compound & symmetry & method & Re ε$_{r}$ at 633 nm wavelength & imaginary part of the dielectric function at 633 nm \\
\hline
La$_{2}$IrGa & P2$_{1}$/m & DFT (r2SCAN) & -1.9 & 11 \\
NiIr3 & I4/mmm & DFT (r2SCAN) & -21 & 36 \\
CoRhAs & F-43m & DFT (r2SCAN) & -7.1 & 24 \\
CaAu4Ga2 & I4/mmm & DFT (r2SCAN) & -19 & 18 \\
LiCo2Ge & Fm-3m & DFT (r2SCAN) & -4.8 & 20 \\
Y$_{2}$HfAu$_{6}$ & C2/m & DFT (r2SCAN) & 2.9 & 17 \\
Ba$_{2}$In$_{3}$Al$_{5}$ & P-4m2 & DFT (r2SCAN) & 0.13 & 32 \\
YIrCuGe$_{2}$ & I-4m2 & DFT (r2SCAN) & 0.53 & 10 \\